Simulation summary

When Al<sub>2</sub>Se<sub>3</sub> (Cc, monoclinic) is calculated with DFT (r2SCAN) (remark: signs depend on the cell's orientation), the optical-phonon contribution to the Pockels tensor element r<sub>33</sub> is 0.46 pm/V, the optical-phonon contribution to the Pockels tensor element r<sub>13</sub> is -0.86 pm/V, the optical-phonon contribution to the Pockels tensor element r<sub>51</sub> is -0.09 pm/V, the optical-phonon contribution to the Pockels tensor element r<sub>42</sub> is -0.20 pm/V, the optical-phonon contribution to the Pockels tensor element r<sub>23</sub> is 0.05 pm/V and the optical-phonon contribution to the Pockels tensor element r<sub>53</sub> is 0.22 pm/V.

When MgHfWO<sub>6</sub> (P4<sub>2</sub>nm, tetragonal) is calculated with DFT (r2SCAN) (remark: signs depend on the cell's orientation), the optical-phonon contribution to the Pockels tensor element r<sub>33</sub> is -5.24 pm/V, the optical-phonon contribution to the Pockels tensor element r<sub>13</sub> is 1.39 pm/V and the optical-phonon contribution to the Pockels tensor element r<sub>51</sub> is 1.17 pm/V.

When Cu2ZnSiSe4 (Pmn21) is calculated with DFT (r2SCAN) (remark: signs depend on the cell's orientation), the optical-phonon contribution to the Pockels tensor element r<sub>33</sub> is -0.41 pm/V, the optical-phonon contribution to the Pockels tensor element r<sub>23</sub> is 0.64 pm/V, the optical-phonon contribution to the Pockels tensor element r<sub>42</sub> is 0.28 pm/V, the optical-phonon contribution to the Pockels tensor element r<sub>51</sub> is 0.34 pm/V and the optical-phonon contribution to the Pockels tensor element r<sub>13</sub> is 0.24 pm/V.

When BaSrZnAs<sub>2</sub> (Cmc2<sub>1</sub>, orthorhombic) is calculated with r2SCAN and r2SCAN+rVV10 (remark: signs depend on the cell's orientation), the optical-phonon contribution to the Pockels tensor element r<sub>33</sub> is 2.11 pm/V, the optical-phonon contribution to the Pockels tensor element r<sub>13</sub> is -0.60 pm/V, the optical-phonon contribution to the Pockels tensor element r<sub>51</sub> is -0.49 pm/V, the optical-phonon contribution to the Pockels tensor element r<sub>42</sub> is -0.23 pm/V and the optical-phonon contribution to the Pockels tensor element r<sub>23</sub> is -0.85 pm/V.

When Ag2BeSiTe4 (I-4) is calculated with r2SCAN and r2SCAN+rVV10 (remark: signs depend on the cell's orientation), the optical-phonon contribution to the Pockels tensor element r<sub>41</sub> is -0.49 pm/V, the optical-phonon contribution to the Pockels tensor element r<sub>63</sub> is -0.13 pm/V, the optical-phonon contribution to the Pockels tensor element r<sub>13</sub> is 0.10 pm/V and the optical-phonon contribution to the Pockels tensor element r<sub>51</sub> is 0.29 pm/V.

When GeO<sub>2</sub> (C2, monoclinic) is calculated with DFT (r2SCAN) (remark: signs depend on the cell's orientation), the optical-phonon contribution to the Pockels tensor element r<sub>43</sub> is -0.45 pm/V, the optical-phonon contribution to the Pockels tensor element r<sub>32</sub> is -0.34 pm/V, the optical-phonon contribution to the Pockels tensor element r<sub>22</sub> is 0.33 pm/V, the optical-phonon contribution to the Pockels tensor element r<sub>61</sub> is 0.43 pm/V, the optical-phonon contribution to the Pockels tensor element r<sub>41</sub> is 0.21 pm/V and the optical-phonon contribution to the Pockels tensor element r<sub>12</sub> is 0.11 pm/V.

We ran DFT (r2SCAN) on Sr<sub>3</sub>GeO<sub>5</sub> (P-43m, cubic) (remark: signs depend on the cell's orientation) and found that its optical-phonon contribution to the Pockels tensor element r<sub>41</sub> is -2.09 pm/V.

When CaZnOS (Cmc2<sub>1</sub>, orthorhombic) is calculated with DFT (r2SCAN) (remark: signs depend on the cell's orientation), the optical-phonon contribution to the Pockels tensor element r<sub>33</sub> is -0.97 pm/V, the optical-phonon contribution to the Pockels tensor element r<sub>23</sub> is -0.64 pm/V, the optical-phonon contribution to the Pockels tensor element r<sub>51</sub> is 0.38 pm/V, the optical-phonon contribution to the Pockels tensor element r<sub>13</sub> is 0.39 pm/V and the optical-phonon contribution to the Pockels tensor element r<sub>42</sub> is -0.33 pm/V.

When Mg<sub>2</sub>InSbN<sub>4</sub> (Pmn2<sub>1</sub>, orthorhombic) is calculated with DFT (r2SCAN) (remark: signs depend on the cell's orientation), the optical-phonon contribution to the Pockels tensor element r<sub>33</sub> is -1.64 pm/V, the optical-phonon contribution to the Pockels tensor element r<sub>23</sub> is 1.11 pm/V, the optical-phonon contribution to the Pockels tensor element r<sub>13</sub> is 0.84 pm/V, the optical-phonon contribution to the Pockels tensor element r<sub>51</sub> is 0.52 pm/V and the optical-phonon contribution to the Pockels tensor element r<sub>42</sub> is 0.58 pm/V.

When CaMgNiH<sub>4</sub> (P2<sub>1</sub>3, cubic) is calculated with DFT (r2SCAN) (remark: signs depend on the cell's orientation), the optical-phonon contribution to the Pockels tensor element r<sub>41</sub> is -4.45 pm/V.

When BeCdGe<sub>2</sub>As<sub>4</sub> (I-4, tetragonal) is calculated with DFT (r2SCAN) (remark: signs depend on the cell's orientation), the optical-phonon contribution to the Pockels tensor element r<sub>41</sub> is -0.73 pm/V, the optical-phonon contribution to the Pockels tensor element r<sub>63</sub> is -0.96 pm/V, the optical-phonon contribution to the Pockels tensor element r<sub>51</sub> is 0.00 pm/V and the optical-phonon contribution to the Pockels tensor element r<sub>13</sub> is -0.07 pm/V.